At the r²SCAN+D4 level, cubic GdRh2 [Fd-3m] shows a unit cell volume (Z = 8) of 421.4 Å³ and a volume per atom of 17.56 Å³. According to DFT (PBEsol), tetragonal SrCaSO [I41md] has a unit cell volume (16 atoms) of 323.1 Å³ and a volume per atom of 20.19 Å³. At the DFT (PBEsol) level, orthorhombic CdNb2O6 [Amm2] shows a unit cell volume (Z = 2) of 349.7 Å³. At the DFT (PBEsol) level, hexagonal Zr5Ru19P12 [P-62m] shows a unit cell volume of 504.7 Å³ and a number of formula units Z of 1. At the r2SCAN meta-GGA level, L11 PdPt shows a unit cell volume (hexagonal axes, Z = 3) of 90.60 Å³. At the r2SCAN meta-GGA level, orthorhombic Cs2Li4AsSb [Pmm2] shows a unit cell volume (8 atoms) of 235.7 Å³ and a volume per atom of 29.46 Å³. According to PET-OMAD-S (machine-learned potential), tetragonal BaSrZn2Si2 [P4mm] has a unit cell volume of 140.7 Å³ and a number of formula units Z of 1. At the r²SCAN+U level, YCuO3 [Pnma] shows a unit cell volume of 226.2 Å³, a number of atoms in the cell of 20 and a volume per atom of 11.31 Å³.